DFT results

PET-MAD, quasi-harmonic to first order, at constant pressure, on a structure that the potential relaxed and DFT didn't gives K4OBr2 (C2/m) a heat capacity at constant pressure at 300 K by a learned potential of 177.8 J/(mol K).
a learned potential, quasi-harmonic to first order, at constant pressure, on a structure that the potential relaxed and DFT didn't gives Rh7Li4P6 (Im-3m, #229) a heat capacity at constant pressure at 300 K by a learned potential of 374 J/(mol K).
a learned potential, quasi-harmonic to first order, at constant pressure, on a structure that the potential relaxed and DFT didn't gives TcHoB2 (Pnma, #62) a heat capacity at constant pressure at 300 K by a learned potential of 77.6 J/(mol K).
a learned potential, quasi-harmonic to first order, at constant pressure, on a structure that the potential relaxed and DFT didn't predicts that Pb2Hg2TmNa3 (R3m, #160) has a heat capacity at constant pressure at 300 K by a learned potential of 204.8 J/(mol K).
PET-OMat, quasi-harmonic to first order, at constant pressure, on a structure that the potential relaxed and DFT didn't gives CaNd3O (Pm-3m) a heat capacity at constant pressure at 300 K by a learned potential of 123.0 J/(mol K).
a learned potential, quasi-harmonic to first order, at constant pressure, on a structure that the potential relaxed and DFT didn't gives InZn4Cu3Pd2 (R-3m, #166) a heat capacity at constant pressure at 300 K by a learned potential of 248 J/(mol K).
a learned potential, quasi-harmonic to first order, at constant pressure, on a structure that the potential relaxed and DFT didn't predicts that Pd2Y2H (P4/mmm, #123) has a heat capacity at constant pressure at 300 K by a learned potential of 108.0 J/(mol K).
PET-OMAD, quasi-harmonic to first order, at constant pressure (on a structure that the potential relaxed and DFT didn't) gives ReRuAlO6 (P42nm, #102) a heat capacity at constant pressure at 300 K by a learned potential of 160.2 J/(mol K).
PET-OMAD, quasi-harmonic to first order, at constant pressure (on a structure that the potential relaxed and DFT didn't) gives β1-ZnNi a heat capacity at constant pressure at 300 K by a learned potential of 47.8 J/(mol K).
a learned potential, quasi-harmonic to first order, at constant pressure, on a structure that the potential relaxed and DFT didn't predicts that Mn2Co3B4 (Immm) has a heat capacity at constant pressure at 300 K by a learned potential of 170.1 J/(mol K).
PET-OMAD, quasi-harmonic to first order, at constant pressure, on a structure that the potential relaxed and DFT didn't gives Sn3Sr2Na (Cmcm, #63) a heat capacity at constant pressure at 300 K by a learned potential of 151.2 J/(mol K).
PET-OMAD, quasi-harmonic to first order, at constant pressure (on a structure that the potential relaxed and DFT didn't) gives D0a Pt3Nb a heat capacity at constant pressure at 300 K by a learned potential of 98.8 J/(mol K).
a learned potential, quasi-harmonic to first order, at constant pressure, on a structure that the potential relaxed and DFT didn't predicts that CuNaTe (P-6m2, #187) has a heat capacity at constant pressure at 300 K by a learned potential of 74.4 J/(mol K).
a learned potential, quasi-harmonic to first order, at constant pressure, on a structure that the potential relaxed and DFT didn't gives Pd3Na2Ge5 (Ibam, #72) a heat capacity at constant pressure at 300 K by a learned potential of 244 J/(mol K).
a learned potential, quasi-harmonic to first order, at constant pressure, on a structure that the potential relaxed and DFT didn't gives Fe2MoB (Cmcm, #63) a heat capacity at constant pressure at 300 K by a learned potential of 83.6 J/(mol K).
a learned potential, quasi-harmonic to first order, at constant pressure, on a structure that the potential relaxed and DFT didn't gives Pd7Ca4Ge6 (Im-3m, #229) a heat capacity at constant pressure at 300 K by a learned potential of 415 J/(mol K).
a learned potential, quasi-harmonic to first order, at constant pressure, on a structure that the potential relaxed and DFT didn't gives Rh3In3Ge4 (Im-3m) a heat capacity at constant pressure at 300 K by a learned potential of 242 J/(mol K).
a learned potential, quasi-harmonic to first order, at constant pressure, on a structure that the potential relaxed and DFT didn't predicts that Zn9Mo (R-3m, #166) has a heat capacity at constant pressure at 300 K by a learned potential of 248 J/(mol K).
a learned potential, quasi-harmonic to first order, at constant pressure, on a structure that the potential relaxed and DFT didn't predicts that PbTi2C (P63/mmc, #194) has a heat capacity at constant pressure at 300 K by a learned potential of 82.8 J/(mol K).
a learned potential, quasi-harmonic to first order, at constant pressure, on a structure that the potential relaxed and DFT didn't predicts that Au4BaAs12 (Im-3, #204) has a heat capacity at constant pressure at 300 K by a learned potential of 413 J/(mol K).
a learned potential, quasi-harmonic to first order, at constant pressure, on a structure that the potential relaxed and DFT didn't gives Ba2Au3Ge5 (P-4m2) a heat capacity at constant pressure at 300 K by a learned potential of 249 J/(mol K).
a learned potential, quasi-harmonic to first order, at constant pressure, on a structure that the potential relaxed and DFT didn't predicts that Y2Nb3Ge4 (P21/c) has a heat capacity at constant pressure at 300 K by a learned potential of 211.5 J/(mol K).
PET-OMat, quasi-harmonic to first order, at constant pressure (on a structure that the potential relaxed and DFT didn't) predicts that Ho3MgC (Pm-3m) has a heat capacity at constant pressure at 300 K by a learned potential of 118.5 J/(mol K).
PET-OMAD, quasi-harmonic to first order, at constant pressure (on a structure that the potential relaxed and DFT didn't) gives ZrSc (Pmma, #51) a heat capacity at constant pressure at 300 K by a learned potential of 48.0 J/(mol K).
PET-OMAD, quasi-harmonic to first order, at constant pressure (on a structure that the potential relaxed and DFT didn't) predicts that PtCaAs (I41md, #109) has a heat capacity at constant pressure at 300 K by a learned potential of 73.8 J/(mol K).
a learned potential, quasi-harmonic to first order, at constant pressure, on a structure that the potential relaxed and DFT didn't gives Y3Si (Pnma, #62) a heat capacity at constant pressure at 300 K by a learned potential of 96.4 J/(mol K).
a learned potential, quasi-harmonic to first order, at constant pressure, on a structure that the potential relaxed and DFT didn't predicts that BaCu2Ge2O7 (Pnma) has a heat capacity at constant pressure at 300 K by a learned potential of 226 J/(mol K).
a learned potential, quasi-harmonic to first order, at constant pressure, on a structure that the potential relaxed and DFT didn't gives Ru3VLa2Si4 (C222, #21) a heat capacity at constant pressure at 300 K by a learned potential of 225 J/(mol K).
a learned potential, quasi-harmonic to first order, at constant pressure, on a structure that the potential relaxed and DFT didn't predicts that CrCo2LiO4 (Cmmm, #65) has a heat capacity at constant pressure at 300 K by a learned potential of 160.8 J/(mol K).
a learned potential, quasi-harmonic to first order, at constant pressure, on a structure that the potential relaxed and DFT didn't predicts that Zn2Au5MgPr2 (R-3m, #166) has a heat capacity at constant pressure at 300 K by a learned potential of 250 J/(mol K).
PET-OMAD, quasi-harmonic to first order, at constant pressure (on a structure that the potential relaxed and DFT didn't) gives ordered Hf0.5Zr0.5 (Pmma, #51) a heat capacity at constant pressure at 300 K by a learned potential of 24.5 J/(mol K).
PET-OMAD, quasi-harmonic to first order, at constant pressure (on a structure that the potential relaxed and DFT didn't) predicts that AuNa2Sb (Cmcm, #63) has a heat capacity at constant pressure at 300 K by a learned potential of 100.4 J/(mol K).